Calculated properties

Task: estimate the r2SCAN+U result for ZnNiGe2O6 (#14).
Answer: EFG V_zz (Zn) -6.81 ×10²¹ V/m², (V_xx − V_yy)/V_zz at the Zn site 0.24, Zn quadrupolar coupling constant C_Q (absolute value) 20.1 MHz, highest Zn NQR frequency 5.95 MHz, EFG V_zz (Ni) -1.42 ×10²¹ V/m² and (V_xx − V_yy)/V_zz at the Ni site 0.34

Task: estimate the r2SCAN meta-GGA result for LiCa2CeSeS3 (#63).
Answer: mass per unit volume 3.67 g cm⁻³, energy relative to the most stable decomposition products 52 meV/atom and cohesive energy 4.83 eV/atom

Q: What does HSE06 hybrid DFT give for a missing O atom in Sr3Ga4O9 (#2) (2i position, fractional coordinates 0.3, 0.64, 0.91) (remark: further charges may be stable)?
A: The E(2+/0) - E_VBM is 2.61 eV and the E_CBM - E(2+/0) is 2.08 eV.

Task: estimate the DFT (PBEsol) result for a (10-10) slab of Hf6Sn2Ge (#189) (13.1 Å thin film).
Answer: DOS within ~0.2 eV of E_F 0.834 states/eV per atom

Task: estimate the r2SCAN meta-GGA result for a (100) slab of SnGe2 (#119) (H-terminated 4.2 Å slab).
Answer: surface ionization energy 4.93 eV

Task: estimate the r2SCAN meta-GGA result for CuAgAl12 (#12).
Answer: DOS within ~0.4 eV of E_F 0.343 states/eV per atom

Task: estimate the rSCAN result for Ti4GaSiC2 (#187).
Answer: DOS within ~0.2 eV of E_F 0.347 states/eV per atom

Task: estimate the HSE06 hybrid DFT result for RuW17S36 (#38).
Answer: computed energy gap 0.65 eV